Computed values

Crystal  Symmetry  Functional  Magnetization μ_0M (r2SCAN) [T]
TcHgF6  No. 83  DFT (r2SCAN)  0.00
GaIrRuMn  No. 216  DFT (r2SCAN)  0.00
ordered Rb0.5Li0.5OsO3  No. 193  DFT (r2SCAN)  0.00